{"formula": "Ca₂MgIn₆", "sg": "P6/mmm", "xc": "r2SCAN", "unscreened Drude plasma energy [eV]": 5.94, "minimum unscreened plasma energy over polarizations [eV]": 5.48, "lowest plasmon energy [eV]": 11.46, "−ε_1/ε_2 at 633 nm": 0.76, "solar absorptance at zero transmittance [%]": 24, "VLT (10 nm film) [%]": 21}
{"formula": "junction between AlAsSb (Sb fraction 0.25) and In₀.₀₆₂₅Al₀.₇₅Ga₀.₁₈₇₅As (substrate: InP(001))", "xc": "HSE06+SOC", "conduction band offset E_c(In₀.₀₆₂₅Al₀.₇₅Ga₀.₁₈₇₅As) − E_c(AlAs₀.₇₅Sb₀.₂₅) [eV]": 0.042, "valence band offset E_v(AlAs₀.₇₅Sb₀.₂₅) − E_v(In₀.₀₆₂₅Al₀.₇₅Ga₀.₁₈₇₅As) [eV]": 0.090, "calculated band gap of AlAs₀.₇₅Sb₀.₂₅ [eV]": 1.500, "calculated band gap of In₀.₀₆₂₅Al₀.₇₅Ga₀.₁₈₇₅As [eV]": 1.632}
{"formula": "rutile SnO₂", "case": "vacancy–Ta defect pair (V_O–Ta_Sn)", "xc": "r2SCAN", "pair binding energy ((Ta_Sn-V_O)⁺³ formed from Ta_Sn⁺¹ + V_O⁺², > 0 is attractive) [eV]": -0.75, "pair binding energy ((Ta_Sn-V_O)⁺¹ formed from Ta_Sn⁺¹ + V_O⁰, > 0 is attractive) [eV]": -0.46}
{"formula": "Sc₂Ni₂Sn", "sg": "Cmmm", "xc": "r2SCAN", "spectral extent of optical hyperbolicity [eV]": 0.00, "mean ε2 over 800–2500 nm (interband only, no Drude term)": 28}
{"formula": "ScPt3", "sg": "P63/mmc", "xc": "r2SCAN", "shear modulus of elasticity [GPa]": 94, "Young's modulus (Y) [GPa]": 246}
{"formula": "rhombohedral alumina(0001)/molybdenum diselenide (0001) heterostructure", "xc": "r2SCAN+rVV10 with HSE06 band edges", "valence band offset E_v(Al₂O₃) − E_v(MoSe₂) [eV]": -2.50, "conduction band offset E_c(Al₂O₃) − E_c(MoSe₂) [eV]": 4.30}
{"formula": "Ibam V6Si5(110) on I4/mcm Ta2Ni(110)", "xc": "r2SCAN+rVV10", "interface separation energy [J/m^2]": 5.02, "smallest cross-interface atomic separation [Å]": 2.52, "V_CPD [eV]": 0.97}
{"formula": "TaNbMo₂", "sg": "F4̄3m", "xc": "r2SCAN", "Nb–Mo nearest-neighbor distance [Å]": 2.79, "Ta–Mo nearest-neighbor distance [Å]": 2.79, "Ta–Nb nearest-neighbor distance [Å]": 2.79}